Simulation summary

Within r2SCAN meta-GGA, La2Pd3AlSn4 (P-4m2) is found to have a reflectance (λ = 450 nm) of 49 %, a reflectance (λ = 550 nm) of 51 %, a reflectance (λ = 633 nm) of 52 % and a reflectance (λ = 650 nm) of 52 %.
Within Boltzmann equation in r²SCAN+U, La2CrO6 (C2/c) (temperature: 600) is found to have a mean relative phonon linewidth at 600 K (BTE, r2SCAN+U) of 8.58 %.
Within r²SCAN+SOC, holes in FeAs4 (C2/m) (remark: The undoped crystal's own electrons and holes change the coefficient by 10 μV/K or more up to 10¹⁸ per cm³ at 300 K, up to 10¹⁹ at 600 K and up to 10²⁰ at 900 K, and the second set's often at heavier doping and lower temperature too. Those values hang on the gap, and on giving electrons and holes the same relaxation time. r2SCAN usually makes a gap too narrow. HSE06 gives these bands a gap of 0.66 eV) is found to have a peak τ-scaled power factor σS²/τ at 300 K of 7.9 ×10¹⁰ W/(m K² s), a peak τ-scaled power factor σS²/τ at 600 K of 18 ×10¹⁰ W/(m K² s) and a peak τ-scaled power factor σS²/τ at 900 K of 33 ×10¹⁰ W/(m K² s).
Within r2SCAN meta-GGA, In5S7 (C2/m) is found to have a cell volume per atom of 22.9 A^3/atom.
Within r2SCAN meta-GGA, wurtz-kesterite Li2ZnGeSe4 (temp. 300 K) is found to have a κL ∥ a (within one 100 nm grain) of 2.5 W/(m K), a κL along b in a single 100 nm grain of 2.2 W/(m K) and a grain-interior phonon thermal conductivity parallel to c at 100 nm grain size of 2.3 W/(m K).
Within r2SCAN meta-GGA, TcCo5Al4 (P4/mmm) (remark: the magnetic order is undecided) is found to have a maximum local magnetic moment of 1.52 Bohr magnetons, a saturation magnetization of 0.42 T, an abs(P(EF)) of 19 % and an energy gain of the FM state over the most stable alternative spin configuration of 0.0 meV per magnetic atom.
Within r2SCAN meta-GGA, LaMg2Pd9 (P4/mmm) is found to have a Fermi-level density of states of 0.80 per eV per atom.
Zr6Ga2P (P-62m) was studied in HISS, where its calculated band-gap energy equals 0.00 eV.
Within r²SCAN+rVV10, amorphous Ge22Sb14Sn5Se59 (remark: a learned potential made the glass; this method failed its lab check; its conductivities tend to be low) is found to have an Allen–Feldman κ at 100 K of 0.142 W/(m K), an Allen–Feldman κ at 150 K of 0.151 W/(m K), an Allen–Feldman κ at 200 K of 0.154 W/(m K), an Allen–Feldman κ at 250 K of 0.156 W/(m K), an Allen–Feldman κ at 400 K of 0.158 W/(m K) and an Allen–Feldman κ at 500 K of 0.159 W/(m K).
Rb2VO3 (Cmce) was studied in r²SCAN+U, where its calculated minimum direct energy gap equals 1.25 eV.
Within r2SCAN meta-GGA, RhGa2Al6 (P-62m) is found to have an elastic shear modulus of 47.1 GPa, a tensile modulus of 121 GPa, a transverse contraction ratio of 0.28, a mass density of 4.60 g cm⁻³, a B of 88.1 GPa and an A^U of 0.68.
YMgGe (Pnma) was studied in r2SCAN meta-GGA, where its Fermi-level density of states equals 0.45 per eV per atom.
Within r2SCAN meta-GGA, Ni3Ge (P63/mmc) (-2.4% [1-100] uniaxial strain) is found to have a softest optical mode frequency at q = 0 (negative if unstable) of 52.87 cm^-1.
Mn substituting for Ir in Ca2IrRh3 (R-3m) (1 in 4) was studied in DFT-LDA (remark: doubtful: it includes the strain energy of another functional's geometry), where its substitutional energy equals 0.81 eV.
Within r2SCAN meta-GGA, La4Pd10In21 (C2/m) is found to have a calculated band-gap energy of 0.00 eV.
Aluminum-site chromium (Cr_Al) in B20 PtAl (P213) (1 out of 16) was studied in PET-OMat-S (machine-learned potential), where its substitutional energy equals 2.14 eV.
Within r2SCAN meta-GGA, Sc4MgPtCu2 (R-3m) is found to have an Im ε_inter at ħω = 3 eV of 8.1 and an Im ε_inter at ħω = 5 eV of 7.6.
Within r²SCAN+rVV10, C17H16O (P21) is found to have an average net Bader charge per C atom of 0.02 e, an average net Bader charge per H atom of 0.05 e and an average net Bader charge per O atom of -1.17 e.
PbGe7O16 (Cmmm) (carriers: electrons) was studied in HSE06 hybrid DFT, where its me* (HSE06, lightest direction) equals 0.24 m₀, its me* (HSE06, heaviest direction) equals 0.30 m₀, its m*_DOS,e (HSE06) equals 0.26 m₀, its assured m*_DOS,e (HSE06) equals 0.26 m₀, its electron Fermi-surface complexity factor calculated with the HSE06 hybrid functional equals 1 and its assured Nv*K* for electrons (HSE06) equals 1.
CaY2Au3In3 (Amm2) was studied in r2SCAN meta-GGA, where its Fermi-level density of states equals 0.46 per eV per atom.
Within r²SCAN+rVV10, a neutral Te vacancy in Bi2GeTe4 (R-3m) (site 6c at 0 0 0.13, Te-rich) is found to have an unrelaxed formation energy E_f of 1.85 eV and a net magnetic moment change Δμ of 0.0 Bohr magnetons.
Within r2SCAN meta-GGA, ScNi (Pm-3m) is found to have a Fermi-level density of states of 0.65 per eV per atom.
V2Fe (P-3m1) was studied in r2SCAN meta-GGA, where its log-log slope of magnetic moment versus volume equals 3.39 and its B equals 116 GPa.
Within r²SCAN+rVV10, C9H10ClN3O5Ru (P-1) is found to have an electron DOS effective mass of 12 m₀, a conduction-band effective DOS at 300 K of 1e+21 per cm³, a splitting between the lowest and second-lowest conduction bands of 0.20 eV, an effective mass of holes of 10 m₀, a valence-band density-of-states effective mass of 8.5 m₀ and a Nv at 300 K of 6.3e+20 per cm³.
Within r2SCAN meta-GGA, BaNiAl4 (Cmcm) is found to have a Fermi-level density of states of 0.35 per eV per atom.
SrCaNI (P63mc) was studied in PET-OMAD-S (machine-learned potential), where its bulk modulus equals 49 GPa.
MnCo2 (Fd-3m) (lattice parameters set to TiCo2 values) was studied in PBEsol+DMFT, where its largest screened d-shell local moment in the paramagnetic phase equals 3.646 Bohr magnetons and its max. d-shell μ_inst equals 3.788 Bohr magnetons.
Within r²SCAN+rVV10, Rb5Br4Cl (I4/mmm) is found to have a Vzz at the Cl nucleus of -0.43 ×10²¹ V/m², a chlorine electric field gradient (EFG) asymmetry parameter of 0.00, a size of the Cl NMR quadrupolar coupling CQ of 0.843 MHz and a highest Cl NQR frequency of 0.422 MHz.
Within r2SCAN meta-GGA, TiNb2Rh3 (Cmmm) is found to have an enthalpy of formation of -0.55 eV/atom.
AgS2O6F2 (P21/c) was studied in r2SCAN meta-GGA, where its phonon cutoff frequency equals 1341 cm^-1, its mean phonon frequency equals 468 cm^-1, its Debye temperature from the mean lattice vibrational frequency equals 898 K, its largest gap in the vibrational density of states (VDOS) equals 233 cm^-1, its vibrational zero-point energy equals 87.1 meV per atom and its specific isochoric heat capacity cv at T = 298 K equals 0.600 kJ/(kg K).
Within r²SCAN+U, CeCo2CmO6 (P21) is found to have a total magnetic moment of 6 μB per formula unit and a saturation magnetization of 0.60 T.
Y3TaO7(110) (C2221) on hafnium diselenide (0001) (P-3m1) was studied in r²SCAN+rVV10, where its work of separation per unit area equals 0.68 J/m2, its minimum atom–atom distance between film and substrate equals 2.01 Å and its interface dipole potential step ΔV equals -0.66 eV.